With r²SCAN shifted to the HSE06 gap, we obtain for NpLiClF4 (space group #12) a n (E ∥ b, λ = 589 nm) of 1.56, an index of refraction at 589 nm almost perpendicular to the ab-plane of 1.61 and a 589 nm refractive index along an indicatrix axis inclined at 6° to a of 1.69. Calculations on Tc3LaO12 (space group #161) with r²SCAN shifted to the HSE06 gap yield a real part of the refractive index at 589 nm with the electric field perpendicular to c of 1.97 and a refractive index for 589 nm light polarised parallel to the c-axis of 1.94.